Computed values

* Cu2FeGa (P4/mmm): r2SCAN meta-GGA R(450 nm) 64 %, R(550 nm) 63 %, R(633 nm) 69 %, R(650 nm) 69 %